Y2CuAg2 [I4/mmm]
functional: r²SCAN
E$_f$: -0.25 eV per atom

K$_7$AsTe$_2$ [P6$_3$/mmc]
functional: PBE
E$_f$: -0.74 eV per atom

CoO (cobaltous oxide) [P4$_2$/mnm]
functional: r²SCAN+U+rVV10
E$_f$: -1.15 eV per atom
experimental value: CoO (cubic, Fm-3m): formation enthalpy -237.9 kJ/mol, or -1.233 eV/atom (298.15 K)

RbAlMo$_2$O$_8$ (rubidium aluminium molybdate) [P-3m1]
functional: HSE06
E$_f$: -2.29 eV per atom